Computed values

With r²SCAN+rVV10 with HSE06 band edges, we obtain for rhombohedral Sr₃P₂O₈(0001) covered by orthorhombic SrCaSn(100) a valence offset (film less substrate) of 4.88 eV and a conduction offset (film less substrate) of -2.03 eV.
Calculations on rhombohedral NaRhO₂(0001) covered by tetragonal CaO₂(001) with r²SCAN+rVV10 with HSE06 band edges yield a valence offset (film less substrate) of -2.83 eV and a conduction offset (film less substrate) of -0.970 eV.
Calculations on Fm-3m Tl2PtCl6(111) on P-3m1 CaMg2As2(0001) with r²SCAN+rVV10 with HSE06 band edges yield a valence offset (film less substrate) of -2.18 eV and a conduction offset (film less substrate) of -1.47 eV.
With r²SCAN+rVV10 with HSE06 band edges, we obtain for cubic Ge(100) covered by cubic ErAuSn(100), fit 2 (remark: 4f levels left out) a valence offset (film less substrate) of 0.116 eV and a conduction offset (film less substrate) of -0.528 eV.
With r²SCAN+rVV10 with HSE06 band edges, we obtain for cubic SrS(100) covered by cubic PbS(100) a valence offset (film less substrate) of 1.74 eV and a conduction offset (film less substrate) of -1.23 eV.
With r²SCAN+rVV10 with HSE06 band edges, we obtain for F-43m CdSe(110) on Fm-3m PbTe(100) a valence offset (film less substrate) of -0.903 eV and a conduction offset (film less substrate) of 0.102 eV.
Calculations on hexagonal SrIn₂P₂(0001) covered by orthorhombic SiS₂(100) with r²SCAN+rVV10 with HSE06 band edges yield a valence offset (film less substrate) of -2.88 eV and a conduction offset (film less substrate) of -0.00919 eV.
With r²SCAN+rVV10 with HSE06 band edges, we obtain for cubic CsHgF₃(100) covered by orthorhombic Rb₂PtS₂(001) a valence offset (film less substrate) of 2.08 eV and a conduction offset (film less substrate) of 2.16 eV.
With r²SCAN+rVV10 with HSE06 band edges, we obtain for hexagonal WS₂(0001) covered by tetragonal Ba₄Sb₂O(001) a valence offset (film less substrate) of 0.86 eV and a conduction offset (film less substrate) of 0.31 eV.
Calculations on Cmc21 Bi2SiO5(110) on Pnma YScO3(100) with r²SCAN+rVV10 with HSE06 band edges yield a valence offset (film less substrate) of 0.40 eV.
Calculations on Fddd InOF(011) on Fm-3m LaP(100) with r²SCAN+rVV10 with HSE06 band edges yield a valence offset (film less substrate) of -3.62 eV and a conduction offset (film less substrate) of -0.55 eV.
With r²SCAN+rVV10 with HSE06 band edges, we obtain for Fd-3m MgAl2O4(110) on Fm-3m SrF2(110) a valence offset (film less substrate) of 1.93 eV and a conduction offset (film less substrate) of 0.126 eV.
With r²SCAN+rVV10 with HSE06 band edges, we obtain for cubic BaO(100) covered by orthorhombic CsPbBr₃(010) a valence offset (film less substrate) of 0.154 eV and a conduction offset (film less substrate) of -1.41 eV.
Calculations on F-43m ZnSe(110) on P-4m2 Ga2AsP(100) [zincblende (110)] with r²SCAN+rVV10 (remark: not checked against measurements) yield a valence offset (film less substrate) of -0.67 eV and a conduction offset (film less substrate) of -0.29 eV.
Calculations on R-3 In6WO12(0001) on R-3 MgPdF6(0001) with r²SCAN+rVV10 with HSE06 band edges yield a valence offset (film less substrate) of 2.17 eV and a conduction offset (film less substrate) of 1.65 eV.
Calculations on cubic La₂Sn₂O₇(100) covered by TiO₂(112) [I4₁/amd] with r²SCAN+rVV10 with HSE06 band edges yield a valence offset (film less substrate) of 1.14 eV and a conduction offset (film less substrate) of 0.293 eV.
With r²SCAN+rVV10 with HSE06 band edges, we obtain for tetragonal Ba₂CaWO₆(110) covered by orthorhombic SiSe₂(010) a valence offset (film less substrate) of -0.20 eV and a conduction offset (film less substrate) of -1.79 eV.
Calculations on monoclinic ScTaO₄(110) covered by tetragonal CuAlS₂(110) with r²SCAN+rVV10 with HSE06 band edges yield a valence offset (film less substrate) of 2.75 eV and a conduction offset (film less substrate) of 0.10 eV.
With r²SCAN+rVV10 with HSE06 band edges, we obtain for cubic Gd₂O₃(110) covered by monoclinic Lu₂WO₆(001) (remark: 4f levels left out) a valence offset (film less substrate) of 0.23 eV and a conduction offset (film less substrate) of -0.42 eV.
With r²SCAN+rVV10 with HSE06 band edges, we obtain for R-3m Ba3As2O8(0001) on Fd-3m MgRh2O4(111) a valence offset (film less substrate) of -2.29 eV and a conduction offset (film less substrate) of 0.86 eV.
With r²SCAN+rVV10 with HSE06 band edges, we obtain for R3m MoS2(0001) on P4/nmm LaCuOSe(102) a valence offset (film less substrate) of -0.523 eV and a conduction offset (film less substrate) of -1.74 eV.
With r²SCAN+rVV10 with HSE06 band edges, we obtain for cubic Cu₃VS₄(110) covered by cubic Dy₂O₃(110) (remark: 4f levels left out) a valence offset (film less substrate) of -1.94 eV and a conduction offset (film less substrate) of 1.55 eV.
With r²SCAN+rVV10 with HSE06 band edges, we obtain for orthorhombic BaTiO₃(100) covered by trigonal CaZn₂P₂(0001) a valence offset (film less substrate) of 3.05 eV and a conduction offset (film less substrate) of 1.03 eV.
With r²SCAN+rVV10 with HSE06 band edges, we obtain for cubic KI(100) covered by tetragonal Ba₂ZrS₄(001) a valence offset (film less substrate) of 1.19 eV and a conduction offset (film less substrate) of -2.16 eV.
With r²SCAN+rVV10 with HSE06 band edges, we obtain for cubic CrN(100) covered by cubic MgO(100) a valence offset (film less substrate) of -3.18 eV and a conduction offset (film less substrate) of 1.89 eV.
Calculations on monoclinic ScAl₃N₄(010) [wurtzite (11-20)] covered by orthorhombic AlInN₂(010) [wurtzite (10-10)] with r²SCAN+rVV10 with HSE06 band edges yield a valence offset (film less substrate) of 0.20 eV and a conduction offset (film less substrate) of -2.32 eV.
Calculations on cubic InAs(110) covered by cubic PbSe(110) with r²SCAN+rVV10 with HSE06 band edges yield a valence offset (film less substrate) of 0.101 eV.
With r²SCAN+rVV10 with HSE06 band edges, we obtain for tetragonal Zr₃GeO₈(001) covered by rhombohedral AlF₃(011̄2) a valence offset (film less substrate) of -1.97 eV and a conduction offset (film less substrate) of 3.06 eV.
Calculations on I-42d CuGaSe2(101) on I-42d CuInSe2(101) with r²SCAN+rVV10 (remark: not checked against measurements) yield a valence offset (film less substrate) of -0.04 eV and a conduction offset (film less substrate) of 0.52 eV.
With r²SCAN+rVV10 with HSE06 band edges, we obtain for tetragonal CuBSe₂(101) covered by tetragonal Sr₃Ti₂O₇(001) a valence offset (film less substrate) of -0.71 eV and a conduction offset (film less substrate) of 0.40 eV.
Calculations on cubic InP(100) covered by trigonal Te(101̄0) with r²SCAN+rVV10 with HSE06 band edges yield a valence offset (film less substrate) of 1.29 eV and a conduction offset (film less substrate) of 0.32 eV.
With r²SCAN+rVV10 with HSE06 band edges, we obtain for cubic LiF(100) covered by rhombohedral LiCoO₂(101̄4) a valence offset (film less substrate) of 3.79 eV and a conduction offset (film less substrate) of -3.81 eV. When the interface of LiF with LiCoO2 is measured, the valence band offset is 4.5 eV (LiCoO2's edge is the higher, film).